Simulation summary

LaSb2O4Cl in P4/mmm, no. 123 by DFT (PBEsol) => volume of the conventional unit cell (8 atoms) 129.7 Å³
CdV2O6 in Fm-3m by r2SCAN meta-GGA => unit cell volume (36 atoms) 405.9 Å³